Computed values

| Formula | Symmetry | System | Functional | Remark | Result | experiment |
|---|---|---|---|---|---|---|
| Co2Pt2Cu3 | C2/m | +0.75% biaxial strain in the (001) plane | GGA-PBEsol | - | density of states within about 0.2 eV of the Fermi level 1.000 states/eV per atom; spin polarisation near the Fermi level -60.91 %; largest spin moment on one atom 1.701 μB; energy relative to the unstrained cell 1.403 meV/atom; mean in-plane stress, positive in tension 2.415 GPa | - |
| NbRuO4 | Cmmm | - | r²SCAN | - | density of states within about 0.2 eV of the Fermi level 0.614 states/eV per atom | - |
| HfVS2Se2 | C2/m | - | HSE | - | density of states within about 0.2 eV of the Fermi level 0.192 states/eV per atom; spin polarisation near the Fermi level 54.95 %; largest spin moment on one atom 1.561 μB | - |
| L21 Co2MnGa | - | +3% uniaxial strain along [111] | WC | - | density of states within about 0.2 eV of the Fermi level 0.605 states/eV per atom; mean Fermi velocity 1.885 10⁵ m/s; spin polarisation near the Fermi level 69.90 %; largest spin moment on one atom 2.670 μB | unstrained Co2MnGa (L21, Fm-3m): ordered moment 3 μB (for Mn) |
| MnRh2Al3 | P4/mmm | +3% biaxial strain in the (110) plane | HSE | - | density of states within about 0.2 eV of the Fermi level 0.291 states/eV per atom | - |
| hcp indium | - | - | r2SCAN+SOC | - | density of states within about 0.2 eV of the Fermi level 0.465 states/eV per atom | - |
| ZrRh2Ga | Fm-3m | - | DFT-LDA | - | density of states within about 0.2 eV of the Fermi level 0.847 states/eV per atom; mean Fermi velocity 2.991 10⁵ m/s | - |
| CdAg5Zn2 | I4/mmm | - | r²SCAN | doubtful: the k-mesh, or the interpolation on it, may be too coarse | density of states within about 0.2 eV of the Fermi level 0.285 states/eV per atom | - |